First-principles data

Crystal, Space group, Case, Functional, Computed min. direct gap [eV]
Rb2AsF5, "I4mm, no. 107", cell parameters taken from Cs2AsF5, HSE06, 6.200
AlB4As5, "Imm2, no. 44", -, HSE06, 1.267